DFT results

[r²SCAN+U+rVV10] Fe2CuCsI8 (space group C2/m): conventional cell volume (Z = 2) = 961.7 Å³
[r²SCAN+rVV10] Bi2Li (space group P4/mmm): conventional cell volume = 161.3 Å³, number of formula units Z = 2, volume per atom = 26.89 Å³
[GGA-PBEsol] TiCaB4C4 (space group P4/m): conventional cell volume = 90.67 Å³, number of formula units Z = 1
[r²SCAN] strontium trisulfide (space group Aea2): conventional cell volume = 403.0 Å³, number of formula units Z = 4
[GFN1-xTB (tight binding)] Sn6Ge5Si (space group P3m1): conventional cell volume (Z = 1) = 340.6 Å³, volume per atom = 28.38 Å³
[PET-MAD-S 1.6 (machine-learned potential)] Sn2InAg (space group P4/mmm): conventional cell volume = 96.01 Å³, number of atoms in the cell = 4
[HSE] CaNaClBr2 (space group Cmcm): conventional cell volume (Z = 4) = 569.6 Å³
[MACE-MPA-0 (machine-learned potential)] Sc3InAl2N6 (space group Cm): conventional cell volume (Z = 2) = 321.7 Å³
[r²SCAN] La5Si4 (space group P41212): conventional cell volume = 1021 Å³, number of formula units Z = 4
[r²SCAN] AlFe6Ge (space group P4/mmm): conventional cell volume = 97.04 Å³, number of atoms in the cell = 8
[r²SCAN+SOC] ZnRu2Nb (space group Immm): conventional cell volume = 116.1 Å³, number of formula units Z = 2
[r²SCAN+rVV10] NaGaBiSb3 (space group Pnma): conventional cell volume = 737.3 Å³, number of atoms in the cell = 24
[r²SCAN+D4] VAgRb2S4 (space group Fddd): conventional cell volume (Z = 8) = 1787 Å³, volume per atom = 27.92 Å³
[GGA-PBE] zinc germanium dinitride (space group R-3m): conventional cell volume (hexagonal axes, 12 atoms) = 120.0 Å³, volume per atom = 10.00 Å³
[r²SCAN+U] Ti4Fe2MgCaO12 (space group Immm): conventional cell volume (40 atoms) = 416.4 Å³, volume per atom = 10.41 Å³
[GGA-PBE] Ga6P3Sb2As (space group C2): conventional cell volume = 579.2 Å³, number of formula units Z = 2, volume per atom = 24.14 Å³
[r²SCAN] W3Zn (space group Pm-3n): conventional cell volume (Z = 2) = 121.5 Å³
[r²SCAN] Ge3WN6 (space group R-3m): conventional cell volume (hexagonal axes) = 353.1 Å³, number of formula units Z = 3
[PBE+D4] greenockite (cadmium monosulfide): conventional cell volume = 100.9 Å³, number of atoms in the cell = 4
[PET-MAD-S 1.6 (machine-learned potential)] CrVO4-type aluminium orthophosphate: conventional cell volume (Z = 4) = 232.5 Å³, volume per atom = 9.686 Å³
[r²SCAN] VWO5 (space group I4mm): conventional cell volume (14 atoms) = 230.0 Å³, volume per atom = 16.43 Å³
[r²SCAN] Sn3SiGe (space group R3m): conventional cell volume (hexagonal axes, 30 atoms) = 882.4 Å³
[EAM (force field)] W4Ta (space group R-3m): conventional cell volume (hexagonal axes) = 243.1 Å³, number of atoms in the cell = 15
[revTPSS] germanium: conventional cell volume = 177.6 Å³, number of atoms in the cell = 8, volume per atom = 22.20 Å³